DFT results

Task: estimate the AM05 result for TiSi in P4/mmm (using the TiAl cell parameters).
Answer: Fermi velocity averaged over the Fermi surface 4.335 10⁵ m/s

Q: What does OFR2 give for InSnSb in P3m1 (-0.75% uniaxial strain along [0001]) (remark: doubtful)?
A: The Fermi velocity averaged over the Fermi surface is 8.484 10⁵ m/s.

Task: estimate the HSE06 result for L12 NiAu₃ (remark: doubtful).
Answer: Fermi velocity averaged over the Fermi surface 8.610 10⁵ m/s

Task: estimate the vdW-DF3-opt1 result for Ba₂SrCa in Cmm2 (remark: doubtful).
Answer: Fermi velocity averaged over the Fermi surface 2.256 10⁵ m/s

Task: estimate the r2SCAN+SOC result for V₂MoRu in Fm3̄m (remark: doubtful).
Answer: Fermi velocity averaged over the Fermi surface 3.059 10⁵ m/s

Q: What does PBEsol give for CsErTe₂ in R3̄m (remark: not the ground state)?
A: The Fermi velocity averaged over the Fermi surface is 0.534 10⁵ m/s, the spin polarisation near the Fermi level is -86.30 % and the largest on-site spin moment is 2.657 μ_B.

Task: estimate the r2SCAN result for Ti₂SiGe in Cmmm (remark: doubtful).
Answer: Fermi velocity averaged over the Fermi surface 3.295 10⁵ m/s

Task: estimate the r2SCAN+rVV10 result for MgScPdSn in F4̄3m (remark: doubtful).
Answer: Fermi velocity averaged over the Fermi surface 6.328 10⁵ m/s

Q: What does LDA give for Ni₂CuAl in P4/mmm (remark: doubtful)?
A: The Fermi velocity averaged over the Fermi surface is 4.399 10⁵ m/s.

Q: What does r2SCAN+SOC give for SrLa in P3̄m1 (remark: doubtful)?
A: The Fermi velocity averaged over the Fermi surface is 1.986 10⁵ m/s.

Q: What does SCAN give for MgAl₃ in Pm3̄m (remark: doubtful)?
A: The Fermi velocity averaged over the Fermi surface is 13.29 10⁵ m/s.

Q: What does PBEsol give for ScInAuAl in Pmmm (remark: doubtful)?
A: The Fermi velocity averaged over the Fermi surface is 6.757 10⁵ m/s.